Computed values

TiNbIn (P63/mmc); r2SCAN meta-GGA; interband ε2 at 0.5 eV: 60; interband ε2 at 0.75 eV: 33; interband ε2 at 1 eV: 37; interband ε2 at 1.25 eV: 29; interband ε2 at 1.5 eV: 26; interband ε2 at 2 eV: 25
LaMgAl4 (P6/mmm); r2SCAN meta-GGA; interband ε2 at 3 eV: 15; interband ε2 at 5 eV: 7.0
Sc6Ru5Au (Immm); r2SCAN meta-GGA; interband ε2 at 3 eV: 13; interband ε2 at 5 eV: 12
BaCa2Zn2Ge2 (R-3m); r2SCAN meta-GGA; interband ε2 at 3 eV: 13; interband ε2 at 5 eV: 5.5
SrLa4Te5 (C2/m); r2SCAN+rVV10; interband ε2 at 0.5 eV: 61; interband ε2 at 0.75 eV: 13; interband ε2 at 1 eV: 4.8; interband ε2 at 1.25 eV: 3.1; interband ε2 at 1.5 eV: 2.5; interband ε2 at 2 eV: 3.5
TiCuAgZn (F-43m); r2SCAN meta-GGA; interband ε2 at 0.5 eV: 23; interband ε2 at 0.75 eV: 37; interband ε2 at 1 eV: 36; interband ε2 at 1.25 eV: 27; interband ε2 at 1.5 eV: 17; interband ε2 at 2 eV: 13
KGaSb (Pmmn); r2SCAN+rVV10; interband ε2 at 0.5 eV: 0.32; interband ε2 at 0.75 eV: 0.76; interband ε2 at 1 eV: 0.43; interband ε2 at 1.25 eV: 0.76; interband ε2 at 1.5 eV: 2.7; interband ε2 at 2 eV: 14
Nb6RuIr (Pm-3); r2SCAN meta-GGA; interband ε2 at 0.5 eV: 51; interband ε2 at 0.75 eV: 76; interband ε2 at 1 eV: 71; interband ε2 at 1.25 eV: 49; interband ε2 at 1.5 eV: 46; interband ε2 at 2 eV: 37